Simulation summary

- Ag₂SnGeS₄ (Pmn2₁), T/K = 300: r2SCAN meta-GGA lattice thermal conductivity 0.80 W/(m K), κ_L (isotopically pure) 0.80 W/(m K), lattice thermal conductivity at a grain size of 100 nm 0.60 W/(m K), phonon thermal diffusivity D_ph 0.49 mm²/s, constant-volume volumetric heat capacity ρc_v 1.64 MJ/(m³ K), heat-capacity-weighted mean anharmonic linewidth relative to frequency (%) 6.0
- NaSr₄B₃N₆ (Im3̄m): DFT (PBEsol) (remark: without LO-TO splitting) maximum zone-center phonon frequency (no LO-TO splitting) 1690 cm⁻¹
- ZnMnTi₂O₆ (R3), start: r²SCAN: G0W0 from r²SCAN E_g (G0W0/r2SCAN) 3.28 eV, smallest same-spin direct gap from G0W0 on top of r²SCAN 3.28 eV, CBM spin splitting (G0W0, r²SCAN starting point) 0.00 eV, valence band edge spin splitting (G0W0 on r2SCAN) 0.00 eV
- Ba2YO3Cl (P4/nmm): r2SCAN meta-GGA shortest Y–O bond length 2.15 Å, shortest Ba–O bond length 2.50 Å, shortest Y–Cl bond length 3.06 Å
- ThCr2Ge2 (I4/mmm), (001) surface, ending in Ge over 2 Cr: r2SCAN meta-GGA work function φ 4.94 eV
- CuPtO₃ (Cmmm): DFT-LDA (remark: doubtful: it includes the strain energy of another functional's geometry) formation enthalpy -0.82 eV atom⁻¹
- ordered Mg₀.₅Zn₀.₅Se (P3m1), self-trapped hole (STH): r²SCAN+rVV10 (remark: no self-trapped carrier was found) polaron stabilization energy 0.00 eV
- MgZn₅S₆ (C222), uniaxial [001] strain of -2%: r2SCAN meta-GGA unit cell dimension a 5.473 Å, lattice parameter b 16.43 Å, unit-cell edge length c 5.320 Å, crystallographic density D_x 3.773 g/cm3, avg. NN distance r_NN 2.341 Å, shortest Mg–neighbor distance in the first coordination shell 2.418 Å
- NiAu₄Zn₃ (P4/mmm): r2SCAN meta-GGA EFG V_zz (Ni) 1.49 ×10²¹ V/m², η_Q(Ni) 0.00, absolute value of eQV_zz/h at the nickel nucleus 5.84 MHz, highest Ni NQR frequency 2.92 MHz
- AsS₂ (C2), hole carriers: r²SCAN + spin-orbit coupling maximum power factor per unit relaxation time (PF/τ) at 300 K 13 ×10¹⁰ W/(m K² s), maximum power factor per unit relaxation time (PF/τ) at 600 K 36 ×10¹⁰ W/(m K² s), maximum power factor per unit relaxation time (PF/τ) at 900 K 54 ×10¹⁰ W/(m K² s)
- CaFeP2O7 (P21/c): r²SCAN+U formation enthalpy -2.67 eV atom⁻¹
- TiTa₃Ir₄ (P4/mmm): r2SCAN meta-GGA resistivity × MFP, worst axis 14.4 ×10⁻¹⁶ Ω m²
- Ba₂Sb₂Se₅ (P2₁): r²SCAN+rVV10 effective mass of electrons 0.51 m₀
- TmAgSe₂ (P2₁2₁2₁): HSE06 hybrid DFT (remark: 4f levels left out) calculated band gap E_g 2.05 eV
- Ba₂Zn₂Al₃ (C2/m): r2SCAN meta-GGA electronic DOS at the Fermi energy 0.59 per eV per atom
- Rb₂K₃OsO₆ (C2/m): r2SCAN meta-GGA electron effective mass m_n* (density of states) 7.9 m₀, effective conduction band density of states (300 K) 5.6e+20 per cm³, energy separation to the next conduction band of the same spin 0.01 eV, m_h* 16 m₀, hole DOS effective mass 15 m₀, effective density of states in the valence band at 300 K 1.5e+21 per cm³
- half-Heusler DyPtSb, vacancy on the antimony sublattice, Δμ at the growth limit of lowest defect ΔH_f: r²SCAN with HSE06 band edges (remark: further charges may be stable) formation energy (E_F = E_g/2) 3.03 eV
- Ba3ScPu2O9 (P3m1): r²SCAN+U spin contribution to the total magnetic moment with SOC 0.99 μB per formula unit
- CsRb₂BiI₆ (R3): r²SCAN+rVV10 calculated min. direct gap (incl. SOC) 2.29 eV
- Sr₂SnS₅ (P2₁2₁2): r2SCAN meta-GGA energy offset between the first and second valence bands 0.00 eV
- Au₂Ga₂TeSe₃ (C2): r2SCAN meta-GGA (remark: doubtful: the cell and its end members may not have kept one structure) formation energy referenced to the I4̄2d phases of AuGaTe₂ and AuGaSe₂ -1.250 meV per atom
- Ba2BiScTi2O9 (Cmmm): r2SCAN meta-GGA ⟨q_Bader⟩(Ba) 1.57 e, ⟨q_Bader⟩(Bi) 1.92 e, ⟨q_Bader⟩(Sc) 2.08 e, ⟨q_Bader⟩(Ti) 2.33 e, ⟨q_Bader⟩(O) -1.31 e
- In₂₅.₄Si₇.₉Zn₆.₃O₆₀.₃ glass: r²SCAN+rVV10 (remark: a learned potential made the glass) mass density ρ_m 5.89 g/cm3
- ThBr₃Cl (C2/m): r²SCAN+rVV10 effective mass of electrons 3.90 m₀